Calculated properties

* wurtzite ZnTe (space group P63mc): PET-OMat-S+D3(BJ) (machine-learned potential) polycrystalline shear modulus in the Voigt-Reuss-Hill approximation 20.46 GPa, E_VRH 53.94 GPa, elastic stiffness c11 78.59 GPa, elastic stiffness c12 41.09 GPa, elastic stiffness c13 26.39 GPa, elastic stiffness c33 100.3 GPa; vs expt.: ZnTe (F-43m): shear modulus = 23.5 GPa, Young's modulus = 61.1 GPa